lanthanum monosulfide (100) (Fm-3m)/molybdenum dioxide (100) (P42/mnm) was studied in r2SCAN+rVV10, where its work of separation equals 1.93 J/m², its shortest distance across equals 2.17 Å and its contact potential equals -4.14 eV.
Within DFT-PBEsol, the (100) surface of rammelsbergite (NiAs2) (11.8 Å film) is found to have a surface energy of 1.46 J/m².
The (10-11) surface of hexagonal In2BaP2 in #194 (outermost layer a half-occupied layer of BaIn2, subsurface In) was studied in r2SCAN+rVV10, where its work function equals 2.77 eV.
Within DFT-r2SCAN, monoclinic W2AcYN6 in #15 is found to have a formation energy of -1.24 eV per atom.
An Al-for-Si substitution in X1-Y2SiO5 was studied in DFT-HSE06, where its transition level above valence band (0/-1) equals 1.13 eV and its transition level below conduction band (0/-1) equals 5.39 eV.
Within DFT-r2SCAN, tetragonal Mo5V3 in #123 (at 16 GPa) is found to have a volume of 13.8 Å³ per atom.
trigonal Zn2CaF6 in #162 was studied in DFT-r2SCAN, where its electron Frohlich coupling equals 3.82, its electron polaron binding equals 203 meV, its electron polaron mass equals 1.3 m_e, its hole Frohlich coupling equals 10.9 and its mean longitudinal polar phonon equals 50 meV.
A B vacancy in tetragonal AgBSe2 in #122 was studied in r2SCAN with HSE06 band edges, where its transition level above valence band (-1/-2) equals 0.84 eV, its transition level below conduction band (-1/-2) equals 1.78 eV, its transition level above valence band (-2/-3) equals 0.90 eV and its transition level below conduction band (-2/-3) equals 1.72 eV.
hexagonal Co2AsTe2 in #194 was studied in r2SCAN+rVV10, where its volume equals 18.9 Å³ per atom.
tetragonal Zn2SiSe4 in #121 was studied in DFT-r2SCAN, where its shear modulus equals 25 GPa and its Young's modulus equals 62 GPa.
monoclinic Y4SiBiSe2 in #10 was studied in r2SCAN+rVV10, where its width of hyperbolic range equals 0.03 eV and its mean interband ε2 from 800 to 2500 nm equals 3.2.
cubic UFeBa2O6 in #225 was studied in r2SCAN+U, where its shear modulus equals 73.0 GPa, its Young's modulus equals 188 GPa, its Poisson ratio equals 0.29, its density equals 7.50 g/cm³, its hydrostatic bulk modulus equals 146 GPa and its universal anisotropy index equals 0.00.
Within DFT-r2SCAN, monoclinic CoY2 in #12 is found to have a states at the Fermi level per eV per atom of its element (Y 4d) of 0.73 and a states at the Fermi level per eV per atom of its element (Co 3d) of 0.30.
Sr3Mg2Cu2As4 in P-3m1 was studied in DFT-HSE06, where its lowest optical phonon at the zone centre (negative if imaginary) equals 55.10 cm⁻¹.
Within DFT-r2SCAN, TaNiRhPd in Pmmm is found to have a permittivity at 633 nm (ε1) of 22 and a permittivity at 633 nm (ε2) of 46.
A Pt-for-Ni substitution (site 2 of 3) in tetragonal Ni3RuTi4 in #123 (1 in 12) was studied in DFT-r2SCAN, where its lattice constant a equals 4.274 Å, its lattice constant c equals 6.029 Å, its mean distance from the doped site to its 8 nearest neighbours equals 2.699 Å and its change in volume per atom equals 0.964 %.
Within DFT-HSE06, a Hf-for-Ta substitution in triclinic Mo9Ta2 in #2 (1 in 6) is found to have a density of states within about 0.4 eV of the Fermi level of 0.386 states/eV per atom.
trigonal ReCrPbO6 in #149 was studied in DFT-HSE06, where its calculated least direct gap equals 1.90 eV and its calculated band gap with spin-orbit coupling equals 1.61 eV.
As on Al's site in amorphous LaAlO3 (mean over sites) was studied in DFT-HSE06 (remark: this method missed its lab check; a learned potential made the glass), where its vertical level above valence band (charge +1 to +2) equals 0.44 eV, its vertical level below conduction band (charge +1 to +2) equals 4.83 eV, its vertical level above valence band (charge +1 to 0) equals 3.78 eV, its vertical level below conduction band (charge +1 to 0) equals 1.48 eV, its vertical level above valence band (charge -1 to 0) equals 1.88 eV and its vertical level below conduction band (charge -1 to 0) equals 3.39 eV.
Within DFT (LDA), rock-salt MgSe in Fm-3m (-2.25% uniaxial strain along [111]) is found to have a volume of 19.3 Å³ per atom.
Ruddlesden–Popper Ti3Gd2Na2O10 was studied in DFT-r2SCAN, where its electron mass (in the ab plane) equals 0.47 m_e.
Within Boltzmann equation in r2SCAN, CeV2O5 in Pbam (temperature: 300) is found to have a mean width of the phonons, as a share of their frequency, in r2SCAN at 300 K of 1.8 % and a share of the lattice thermal conductivity that is tunnelling between modes at 300 K by the Boltzmann equation in r2SCAN of 9.69 %.
Within a dielectric-dependent hybrid + SOC, the barium stannate/BaxSr1−xHfO3 (x = 0.5) heterojunction, pseudomorphic on LaInO3(001) (remark: this method failed a lab check: barrier for electrons) is found to have an electron barrier from the first layer into the second of 3.03 eV.
orthorhombic InCl in #63 was studied in r2SCAN + SOC, where its undoped carriers of each sign (600 K) equals 7e+14 per cm³ and its undoped carriers of each sign (900 K) equals 5.7e+16 per cm³.